Compound  Space group  Functional  Remark  Result
Ti4AgIn  Cmmm  r²SCAN  -  magnetic moment per atom 0.00 μB/atom
Sc3NiIn  P6_3/mmc  r²SCAN  -  N(EF) 0.50 per eV per atom
YRu3AlSb  P-6m2  MGGAC  -  magnetic moment per atom 0.23 μB/atom
Li2PtIn  F-43m  GGA-PBEsol  -  density 8.63 g/cm³; energy above the convex hull of competing phases -43 meV atom⁻¹; electronic density of states at the Fermi level N(EF) 0.35 per eV per atom
Ba2Sr3Ca4  C2/m  r²SCAN  -  G 5.3 GPa; elastic modulus (E) 14.0 GPa; Poisson's ratio (μ) 0.31; density 2.47 g/cm³; bulk modulus B 12.6 GPa; universal elastic anisotropy (AU) 6.0
Na2LiTlI4  Cmmm  PET-MAD-S 1.6+D3(BJ) (machine-learned potential)  doubtful: the cell and its end members may not have kept one structure  Na3TlI4–Li3TlI4 mixing energy (Cmmm endmembers as reference) -13.55 meV atom⁻¹
PtIn2  Fm-3m  r²SCAN  -  average linear coefficient of thermal expansion (CTE) at 1000 K 12.1 10⁻⁶/K; average linear coefficient of thermal expansion (CTE) at 1300 K 12.2 10⁻⁶/K
WCrIr6  P-6m2  r²SCAN  -  DOS at EF with SOC 0.62 per eV per atom; atomization energy per atom with SOC 6.46 eV atom⁻¹